{"compound": "KLi2Bi", "space_group": "Pmmn", "method": "DFT-LDA", "cell volume V [Å³]": 213.2, "number of atoms in the cell": 8}
{"compound": "Mg3TeSe2", "space_group": "Cc", "method": "r²SCAN+rVV10", "cell volume V [Å³]": 679.0, "number of atoms in the cell": 24, "volume per atom [Å³]": 28.29}
{"compound": "C₃HfZr₂", "space_group": "P-3m1, No. 164", "method": "MACE-MPA-0 (machine-learned potential)", "cell volume V (6 atoms) [Å³]": 78.07}
{"compound": "B₃Ca₅N₆", "space_group": "Im-3m, No. 229", "method": "r²SCAN", "cell volume V [Å³]": 395.9, "number of formula units Z": 2}